Calculated properties

Formula; Symmetry; Case; Method; Remark; Result
LaPdIrO6; P-31c; -; DFT-HSE06; -; computed electronic band gap 1.5 eV
cubic TaCoNiTi intermetallic; F-43m, no. 216; -; DFT-r2SCAN; doubtful: the cells may be in different spin or electronic states, so their differences needn't come from the stated change; "arithmetic mean of the Voigt and Reuss shear moduli 75.90 GPa; elastic stiffness coefficient c11 266.1 GPa; elastic stiffness coefficient c12 145.7 GPa; elastic stiffness coefficient c44 88.62 GPa"
monoclinic barium copper iron fluoride (BaCuFeF7); Cc, no. 9; -; r2SCAN+U and HSE06; signs depend on the cell's orientation; "piezoelectric constant e11 -0.14 C/m2; piezoelectric constant e12 -0.15 C/m2; piezoelectric constant e13 -0.11 C/m2; piezoelectric constant e15 0.06 C/m2; piezoelectric constant e24 0.05 C/m2; piezoelectric constant e26 0.06 C/m2"
orthorhombic ScAsTe; Pnma, no. 62; -; vdW-DF-cx; -; magnetization M 0.0 μ_B/atom
rhombohedral cesium praseodymium sulfide (CsPrS2); R-3m, no. 166; holmium on the praseodymium site (HoPr), optimal growth conditions for forming the defect; r2SCAN+rVV10 with HSE06 band edges; -; "formation energy E_f of the defect with charge +2 for a Fermi level at the top of the valence band -0.11 eV; formation energy E_f of the defect with charge +1 for a Fermi level at the top of the valence band -0.06 eV; formation energy E_f of the defect with charge 0 for a Fermi level at the top of the valence band 0.16 eV"
monoclinic ZnSiP; Cm, no. 8; -; r2SCAN+rVV10; -; "mean Zn Bader volume 14.1 Å^3; mean Si Bader volume 17.9 Å^3; mean P Bader volume 24.5 Å^3"
orthorhombic LaAl5 intermetallic; Cmmm, no. 65; -; DFT-r2SCAN; -; ΔHf -0.2 eV/atom
monoclinic magnesium orthostannate; C2/m, no. 12; +1.5% [100] uniaxial strain, lateral dimensions fixed; DFT-PBEsol; -; "direction-averaged hole mass mh (harmonic mean) 2.433 m0; strain-induced change in total energy 1.357 meV atom⁻¹; tension-positive uniaxial stress 2.901 GPa"
NaCaFe2Si4O12; P1; -; DFT-HSE06; -; "max. abs. magnetic moment per Fe atom (within atomic spheres) 4.05 μB; max. abs. magnetic moment per O atom (within atomic spheres) 0.10 μB"
monoclinic HfSi2O6; C2/c, no. 15; for T = 300 K; DFT-r2SCAN; -; "a-axis lattice thermal conductivity 9.4 W m-1 K-1; κL,b 9.6 W m-1 K-1; κph ∥ c 13 W m-1 K-1"
monoclinic C5H5N3OS; P2_1/c, no. 14; -; r2SCAN+rVV10; -; "O-site Vzz 14.6 ×10²¹ V/m²; (Vxx − Vyy)/Vzz at the O site 0.52; O NQCC (absolute value) 9.01 MHz; highest pure quadrupole resonance frequency of oxygen 2.58 MHz; S-site Vzz -26.9 ×10²¹ V/m²; (Vxx − Vyy)/Vzz at the S site 0.67"
rhombohedral Mn3Co3Ga2 intermetallic; R3m, no. 160; double counting: fixed, bands: r2scan, kelvin: 600; r2SCAN+DMFT at 600 K with a fixed double counting; -; "sensitivity of the electrical resistivity to a factor-of-ten decrease in the assumed scattering rate 4 %; thermoelectric power factor S²σ of the paramagnetic phase at 600 K from DMFT 0.4 μW/(cm K²); electronic thermal conductivity κe in the paramagnetic state at 600 K from DMFT 6.5 W m-1 K-1"